Task: estimate the r2SCAN+rVV10 result for W4Al3B4 in Immm, orthorhombic.
Answer: net magnetic moment 0.00 μB per formula unit

Q: What does r2SCAN meta-GGA give for VNiZn2 in P4mm, tetragonal?
A: The total spin moment is 0.00 μB per formula unit.

Q: What does rev-vdW-DF2 give for 2H-WSe2 in P63/mmc?
A: The net magnetic moment is 0.00 μB/formula unit.

Q: What does r2SCAN+rVV10 give for CsRu(CN)3 in R3m, rhombohedral?
A: The total spin moment per formula unit is 0.00 μB.

Task: estimate the r2SCAN+U result for Ac2CuFeO6 in R-3.
Answer: total spin moment per formula unit 3.0 μB

Q: What does r2SCAN meta-GGA give for BiSnSbO6 in P312?
A: The total magnetic moment per formula unit is 0.00 μB.

Task: estimate the r2SCAN meta-GGA result for RbLiGd2S4 in Cmcm, orthorhombic.
Answer: total magnetic moment 0.00 μB/formula unit

Task: estimate the r2SCAN meta-GGA result for ScZrFe2GeSi in Pmma.
Answer: magnetic moment per formula unit 4.91 μB

Task: estimate the r2SCAN meta-GGA result for cesium orthophosphate (Cs3PO4) in Pnma, orthorhombic.
Answer: total magnetization per formula unit 0.00 μ_B

Task: estimate the PBE+U result for GdAu2Al in Pnma.
Answer: net moment 0.00 μB/formula unit

Task: estimate the r2SCAN+rVV10 result for NiCoSnS4 in P3m1, trigonal.
Answer: magnetic moment 0.00 μB per formula unit

Task: estimate the r2SCAN+U result for Co3Fe8O16 in P2, monoclinic.
Answer: total magnetization per formula unit 5.00 μ_B